Computed values

Within r2SCAN, Fe5CoGe6 (space group P2/m) is found to have a shear modulus of 73.0 GPa, a Young's modulus of 183 GPa, a Poisson ratio of 0.25, a density of 7.40 g/cm³, a hydrostatic bulk modulus of 124 GPa and a universal anisotropy index of 0.21.
Sc3TeSe2 (space group Immm) was studied in r2SCAN, where its shear modulus equals 39.5 GPa, its Young's modulus equals 102 GPa, its Poisson ratio equals 0.29, its density equals 5.26 g/cm³, its hydrostatic bulk modulus equals 78.8 GPa and its universal anisotropy index equals 2.0.
Within r²SCAN+rVV10, C13H22O (space group P2_1) is found to have a shear modulus of 3.9 GPa, a Young's modulus of 10.3 GPa, a Poisson ratio of 0.31, a density of 1.17 g/cm³, a hydrostatic bulk modulus of 9.3 GPa and a universal anisotropy index of 1.2.
CaLaInSnO6 (space group Pc) was studied in r2SCAN, where its shear modulus equals 72 GPa and its Young's modulus equals 187 GPa.
Within r²SCAN+rVV10, Na3YBr6 (space group P21/c) is found to have a shear modulus of 10.2 GPa, a Young's modulus of 26.3 GPa, a Poisson ratio of 0.29, a density of 3.70 g/cm³, a hydrostatic bulk modulus of 20.9 GPa and a universal anisotropy index of 0.43.
Zn3SiAs2Se2 (space group P-4m2) was studied in r²SCAN+rVV10, where its shear modulus equals 37 GPa and its Young's modulus equals 96 GPa.
Zr4PbC2 (space group Cmcm) was studied in r2SCAN, where its shear modulus equals 88 GPa and its Young's modulus equals 221 GPa.
Within r2SCAN, Na2SnTeO6 (space group P-31c) is found to have a shear modulus of 21.4 GPa, a Young's modulus of 58.3 GPa, a Poisson ratio of 0.36, a density of 4.88 g/cm³, a hydrostatic bulk modulus of 60.7 GPa and a universal anisotropy index of 5.8.
Within r²SCAN+rVV10, Ag3VSe3S (space group R3m) is found to have a shear modulus of 8.1 GPa, a Young's modulus of 21.9 GPa, a Poisson ratio of 0.35, a density of 4.86 g/cm³, a hydrostatic bulk modulus of 24.5 GPa and a universal anisotropy index of 2.2.
Within r²SCAN+rVV10, Li4Ca3Si2N6 (space group C2/m) is found to have a shear modulus of 80 GPa and a Young's modulus of 193 GPa.
C15H12BrN3O (space group P2_1) was studied in r²SCAN+rVV10, where its shear modulus equals 4.5 GPa, its Young's modulus equals 11.8 GPa, its Poisson ratio equals 0.32, its density equals 1.69 g/cm³, its hydrostatic bulk modulus equals 10.6 GPa and its universal anisotropy index equals 0.87.
Within r2SCAN, CaMn2C2 (space group Fddd) is found to have a shear modulus of 67.2 GPa, a Young's modulus of 171 GPa, a Poisson ratio of 0.27, a density of 4.76 g/cm³, a hydrostatic bulk modulus of 123 GPa and a universal anisotropy index of 0.32.